DFT results

According to r2SCAN+rVV10, Cl4 Pu1 Tl1 (C2/c) has an electron mass 2° off the c-axis of 12 m0.
According to r2SCAN+rVV10, HgSbF6 (P-1) has a magnetic moment of 0.0 Bohr magnetons per atom.
According to r2SCAN+U, Cu1 Ir1 O6 Zn2 (P21/c) has a magnetic moment of 0.0 Bohr magnetons per atom.
According to HSEsol, scandium trichloride (R-3) has a calculated direct band gap of 5.46 eV.
At the r2SCAN+SOC level, Ag2 Al1 Ba1 Se4 (I-42m) shows a density of electronic states g(E) within roughly 0.2 eV on either side of the Fermi level of 0.377 states/eV per atom.
According to PET-OMat-S+D3(BJ) (machine-learned potential), Be3 S2 Se1 (C2/m) has a heat of formation of -0.9 eV per atom.
According to DFT-r2SCAN, Ge3 Ir1 Y4 (Pmm2) has a partial DOS of Y 4d states at E_F per eV and Y atom of 0.72, a partial DOS of Ir 5d states at E_F per eV and Ir atom of 0.54, a partial DOS of Ge 4s states at E_F per eV and Ge atom of 0.016 and a partial DOS of Ge 4p states at E_F per eV and Ge atom of 0.30.
At the r2SCAN+rVV10 level, C13H16N2O5 (P-1) shows an effective hole mass along a direction 7° from the a axis of 13 m0 and an effective hole mass 12° away from the [011] direction of 18 m0.